Calculated properties

Within SevenNet-l3i5 (machine-learned potential), HfLa₂MgO₆ (R-3) is found to have a lowest optical phonon at the zone centre (negative if imaginary) of -40.63 cm⁻¹. Within GGA-PBEsol, CdMgO₂ (R-3m) is found to have a lowest optical phonon at the zone centre (negative if imaginary) of 154.3 cm⁻¹, a mean lattice thermal conductivity at 300 K of 7.566 W/(m K), a lattice thermal conductivity across the c axis at 300 K of 7.931 W/(m K), a lattice thermal conductivity along the c axis at 300 K of 6.834 W/(m K) and a mean lattice thermal conductivity at 300 K with a single isotope of each element of 7.755 W/(m K).